With PET-OMat-S (machine-learned potential), we obtain for TaNb2N3 in No. 10 a volume of the conventional unit cell of 132.3 Å³ and a number of formula units Z of 2.

With DFT-r2SCAN, we obtain for FeCoOsGe in No. 216 a unit cell volume (16 atoms) of 203.8 Å³ and a volume per atom of 12.74 Å³.

With r2SCAN+SOC, we obtain for CdTe a cell volume V (Z = 4) of 282.0 Å³.

With DFT-PBEsol, we obtain for Ca2MgRh3 in No. 194 a cell volume V (12 atoms) of 217.8 Å³.